According to an independent-particle absorption spectrum (r2SCAN, shifted to HSE06's gap), Hg2CdSnF6 (space group Pnnm) has a birefringence at 589 nm of 0.214, an index of refraction n for 589 nm light of 1.98 and a theoretical blueshift of the optical absorption onset from the electronic band gap of 0.08 eV.
At the an independent-particle absorption spectrum (r2SCAN+rVV10, shifted to HSE06's gap) level, In2ZrOF4 (space group Pnma) shows a birefringence at 589 nm of 0.417, an index of refraction n for 589 nm light of 2.18 and a theoretical blueshift of the optical absorption onset from the electronic band gap of 0.01 eV.
According to an independent-particle absorption spectrum (r2SCAN+rVV10, shifted to HSE06's gap), BaS2 (space group C2/c) has a birefringence at 589 nm of 0.418, an index of refraction n for 589 nm light of 2.28 and a theoretical blueshift of the optical absorption onset from the electronic band gap of 0.22 eV.
According to an independent-particle absorption spectrum (r2SCAN+rVV10, shifted to HSE06's gap), Tc2O7 (space group Pbca) has a birefringence at 589 nm of 0.120, an index of refraction n for 589 nm light of 2.31 and a theoretical blueshift of the optical absorption onset from the electronic band gap of 0.01 eV.
At the an independent-particle absorption spectrum (r2SCAN, shifted to HSE06's gap) level, K3Hg6Sn4F23 (space group C2/m) shows a birefringence at 589 nm of 0.558, an index of refraction n for 589 nm light of 1.85 and a theoretical blueshift of the optical absorption onset from the electronic band gap of 0.14 eV.
At the an independent-particle absorption spectrum (r2SCAN+rVV10, shifted to HSE06's gap) level, Cs2SBr4 (space group P4/mmm) shows a birefringence at 589 nm of 0.599, an index of refraction n for 589 nm light of 2.05 and a theoretical blueshift of the optical absorption onset from the electronic band gap of 0.93 eV.
At the an independent-particle absorption spectrum (r2SCAN+rVV10, shifted to HSE06's gap) level, defect chalcopyrite HgAl2Se4 shows a birefringence at 589 nm of 0.085, an index of refraction n for 589 nm light of 2.74 and a theoretical blueshift of the optical absorption onset from the electronic band gap of 0.04 eV.
At the an independent-particle absorption spectrum (r2SCAN+rVV10, shifted to HSE06's gap) level, Cs2PdS2 (space group Immm) shows a birefringence at 589 nm of 0.760, an index of refraction n for 589 nm light of 2.49 and a theoretical blueshift of the optical absorption onset from the electronic band gap of 0.67 eV.
According to r2SCAN, Na2PdTe2 (space group Cmc21) (gap: own, wavelength: 589, thickness: 500) has a birefringence at 589 nm of 0.708.
At the an independent-particle absorption spectrum (r2SCAN+rVV10, shifted to HSE06's gap) level, Rb7NaZn2O6 (space group P-1) shows a birefringence at 589 nm of 0.069, an index of refraction n for 589 nm light of 1.80 and a theoretical blueshift of the optical absorption onset from the electronic band gap of 0.06 eV.
According to an independent-particle absorption spectrum (r2SCAN+rVV10, shifted to HSE06's gap), LaZnSbO (space group P4/nmm) has a birefringence at 589 nm of 0.469, an index of refraction n for 589 nm light of 3.82 and a theoretical blueshift of the optical absorption onset from the electronic band gap of 1.47 eV.
According to an independent-particle absorption spectrum (r2SCAN, shifted to HSE06's gap), cubic ZrOS has a birefringence at 589 nm of 0.000, an index of refraction n for 589 nm light of 2.68 and a theoretical blueshift of the optical absorption onset from the electronic band gap of 0.70 eV.